Calculated properties

Compound & Functional & Volume of the conventional unit cell (8 atoms) [Å³] \\
\hline
hawleyite (cadmium sulfide) & r2SCAN & 203.1 \\